PBEsol predicts that a slab cut parallel to the (110) plane of WRu2Si (thickness t ≈ 8 Å (ordered-cell indices), Fe substitution at the outermost Ru sites) has a work function of 4.65 eV.